Compound	Space group	Theory	Result
Sr₆BiAl(BO₃)₆	R3̄	HSE06	unit cell volume (hexagonal axes, Z = 3) 1194 Å³; volume per atom 12.44 Å³
strontium silicofluoride	R3̄m	PBE0	unit cell volume (hexagonal axes) 285.8 Å³; number of atoms in the cell 24
strontium iridium nickel oxide (Sr₂IrNiO₆)	I4/m	PBE	unit cell volume 247.7 Å³; number of atoms in the cell 20
W	Im-3m	r2SCAN	unit cell volume 31.82 Å³; number of atoms in the cell 2